With PBE+U, we obtain for KNaCoO2 [Cccm] a unit cell volume of 614.8 Å³ and a number of atoms in the cell of 40.

With MEAM (force field), we obtain for β-Ti a unit cell volume of 34.84 Å³ and a number of atoms in the cell of 2.

With PBEsol, we obtain for In4GaAsSb4 [I-4m2] a unit cell volume of 641.9 Å³ and a number of formula units Z of 2.

Calculations on FeWCl6 [C2/c] with r2SCAN+U+rVV10 yield a unit cell volume (Z = 4) of 772.5 Å³.

Calculations on Ta2W2O11 [R-3m] with r2SCAN+rVV10 yield a unit cell volume (hexagonal axes, 45 atoms) of 689.0 Å³ and a volume per atom of 15.31 Å³.

With HSE06, we obtain for AgCuCdSiS4 [I-4] a unit cell volume of 334.0 Å³, a number of atoms in the cell of 16 and a volume per atom of 20.87 Å³.

With r2SCAN+D3(BJ), we obtain for Zn5SSe2Te2 [R3m] a unit cell volume (hexagonal axes) of 718.1 Å³, a number of formula units Z of 3 and a volume per atom of 23.94 Å³.

With r²SCAN, we obtain for Rb2TiO3 [Cmce] a unit cell volume (Z = 8) of 956.6 Å³.

With PBEsol, we obtain for Pd5Ge [C2/m] a unit cell volume (Z = 4) of 349.9 Å³.

Calculations on TmIn3 [Pm-3m] with rev-vdW-DF2 yield a unit cell volume (4 atoms) of 96.08 Å³.

With HSE06, we obtain for B1 InN a unit cell volume of 99.80 Å³ and a number of formula units Z of 4.

With r²SCAN, we obtain for Dion–Jacobson RbLaTa2O7 a unit cell volume of 168.8 Å³ and a number of atoms in the cell of 11.

Calculations on AuAg2Sn [P3m1] with SevenNet-0 (machine-learned potential) yield a unit cell volume of 81.17 Å³ and a number of atoms in the cell of 4.

Calculations on InGaO2 [P4mm] with LDA yield a unit cell volume of 58.44 Å³ and a number of formula units Z of 1.

With rev-vdW-DF2, we obtain for SnSi2Ge2 [Cm] a unit cell volume of 494.4 Å³ and a number of formula units Z of 4.

Calculations on Cs3ScF6 [Fm-3m] with r²SCAN yield a unit cell volume (Z = 4) of 894.6 Å³ and a volume per atom of 22.37 Å³.

Calculations on LaSb2O4Br [P4/mmm] with MACE-MPA-0 (machine-learned potential) yield a unit cell volume (8 atoms) of 140.0 Å³.

With EAM (force field), we obtain for NiAl6 [R-3m] a unit cell volume (hexagonal axes, 21 atoms) of 319.2 Å³.

Calculations on TlGaSeTe [R3m] with PBE+D3(BJ) yield a unit cell volume (hexagonal axes, 12 atoms) of 358.2 Å³.

Calculations on LaRh5SbP2 [P4/mmm] with r²SCAN yield a unit cell volume of 165.2 Å³ and a number of formula units Z of 1.

Calculations on WCu2In [P4/mmm] with PBEsol yield a unit cell volume of 58.52 Å³ and a number of atoms in the cell of 4.

Calculations on Ba2SiGeO6 [P2_1] with vdW-DF2 yield a unit cell volume of 354.8 Å³ and a number of atoms in the cell of 20.

Calculations on Ba6GeO8 [Fm-3m] with r²SCAN yield a unit cell volume of 1210 Å³, a number of atoms in the cell of 60 and a volume per atom of 20.17 Å³.

With r²SCAN, we obtain for Nb4CuSi [P4/mcc] a unit cell volume of 193.9 Å³ and a number of atoms in the cell of 12.

With vdW-DF-cx, we obtain for KInSe2 [C2/c] a unit cell volume of 2031 Å³, a number of formula units Z of 16 and a volume per atom of 31.73 Å³.

Calculations on MgHg2Te3 [P-3m1] with PBEsol yield a unit cell volume of 161.3 Å³, a number of formula units Z of 1 and a volume per atom of 26.88 Å³.

With r²SCAN, we obtain for PbGe3S4 [Pm] a unit cell volume (Z = 1) of 184.0 Å³.

Calculations on Mg2CdPbO4 [P4mm] with rev-vdW-DF2 yield a unit cell volume (Z = 1) of 122.4 Å³ and a volume per atom of 15.30 Å³.

Calculations on RhVO4 [Pmmn] with r²SCAN yield a unit cell volume of 122.4 Å³ and a number of atoms in the cell of 12.

With r²SCAN, we obtain for UCo [I2_13] a unit cell volume (16 atoms) of 245.2 Å³.

With r2SCAN+rVV10, we obtain for SnWSe5 [P6_3mc] a unit cell volume (Z = 2) of 356.2 Å³.

With r²SCAN, we obtain for Li2Ru6Ag5Ge2Si3 [P4/mmm] a unit cell volume of 252.4 Å³, a number of formula units Z of 1 and a volume per atom of 14.02 Å³.